r2SCAN meta-GGA predicts that Cs2TlZn2F7 [I4/mmm] has a hole eff. mass (ab plane) of 1.6 mₑ. r2SCAN+U predicts that BiCoSeO6 [P-31c] has an rms thermal displacement of Bi atoms parallel to c at 298 K of 0.075 angstrom, a root mean square atomic displacement (Bi, ⊥ c, 298 K) of 0.076 angstrom, an rms thermal displacement of Co atoms parallel to c at 298 K of 0.066 angstrom, a root mean square atomic displacement (Co, ⊥ c, 298 K) of 0.052 angstrom, an rms thermal displacement of Se atoms parallel to c at 298 K of 0.062 angstrom and a root mean square atomic displacement (Se, ⊥ c, 298 K) of 0.053 angstrom. r2SCAN meta-GGA predicts that Ca2PtSi3 [Fmmm] has a bare Drude plasma energy of 3.21 eV, a lowest of the three principal unscreened plasma energies of 2.17 eV, an energy of the lowest-lying plasmon of 14.97 eV, a solar absorptance αs (opaque) of 56 %, a visible transmittance T_vis at a film thickness of 10 nm of 34 % and a hyperbolic window width of 0.00 eV. r2SCAN+rVV10 gives Fm-3m GdSb(100) on I4/mmm OsAl2(001) a minimum interfacial distance of 3.08 angstrom and an interface dipole potential step ΔV of 0.86 eV. r2SCAN with HSE06 band edges gives a silicon-on-boron substitution in BaSbO(BO3) [Pnma] (in the growth that favours it most) a formation energy E_f of the defect with charge +1 for a Fermi level at the top of the valence band of -0.57 eV, a formation energy E_f of the defect with charge 0 for a Fermi level at the top of the valence band of 2.08 eV and a formation energy E_f of the defect with charge -1 for a Fermi level at the top of the valence band of 6.64 eV. r2SCAN meta-GGA predicts that the (010) surface of GaAl2P3 [Cc] has a valence band maximum below the vacuum level of 5.9 eV. HSE06 hybrid DFT gives BiGa2Te4 [I4/m] a maximum magnitude of the atomic-sphere moment μ(Bi) of 0.43 Bohr magnetons. r2SCAN+rVV10 gives Rb2Na12Te7 [P-6] an average Bader volume per Rb atom of 31.8 Å^3, an average Bader volume per Na atom of 10.9 Å^3 and an average Bader volume per Te atom of 65.5 Å^3. HSE06 hybrid DFT gives Na2SbBr5 [C2] a calculated bandgap of 2.0 eV. r2SCAN meta-GGA gives Cr2Pd9Cu [P4/mmm] a magnetic moment of 0.0 Bohr magnetons per atom. HSE06 hybrid DFT predicts that an iron-on-nickel substitution in CoNi2Al4 [R-3m] (1 in 8) has a substitution energy of 2.6 eV. r2SCAN+rVV10 predicts that Fm-3m Ir(110) on P63/mmc Li3P(10-10), fit 3 has a minimum interfacial distance of 2.33 angstrom and an interface dipole potential step ΔV of 2.98 eV. r2SCAN meta-GGA predicts that Nb4SnB3 [P6_3/mmc] has an elastic stiffness C11 of 339 GPa, an elastic stiffness C12 of 98.5 GPa, an elastic stiffness C13 of 136 GPa, an elastic stiffness C33 of 325 GPa and an elastic stiffness C44 of 143 GPa. r2SCAN meta-GGA gives CaMgFeTe3 [Pmc21] a ρ of 4.43 g cm⁻³, an energy above the convex hull of competing phases of 123 meV atom⁻¹ and a cohesive energy of 3.46 eV per atom. r2SCAN meta-GGA predicts that Fe3GaSn2 [P6/mmm] has an ε2^inter(0.5 eV) of 40, an ε2^inter(0.75 eV) of 33, an ε2^inter(1 eV) of 23, an ε2^inter(1.25 eV) of 22, an ε2^inter(1.5 eV) of 21 and an ε2^inter(2 eV) of 23. r2SCAN+rVV10 predicts that Na3SnSb3 [Cm] has a volume of 31 A^3/atom.